Simulation summary

In4AlAsSb4 [R3m, no. 160], (0001) in-plane biaxial strain of -1.5% | TM | volume per atom: 31.3 Å³ per atom
FePb3SeTe3 [R3m, no. 160] | PBEsol (remark: not the ground state) | volume per atom: 28.6 Å³ per atom
FeAs2O7 [C2] | r2SCAN+U | volume per atom: 12.2 Å³ per atom
Ca2Zn2Si3 [Cmcm, no. 63] | r²SCAN | volume per atom: 19.1 Å³ per atom